Simulation summary

We ran PET-OMAD-S (machine-learned potential) on In4Ga2N3As3 (No. 8) and found that its cell volume (24 atoms) is 467.1 Å³. We ran MACE-MPA-0 (machine-learned potential) on Al3AuO6 (No. 2) and found that its conventional cell volume (10 atoms) is 104.5 Å³.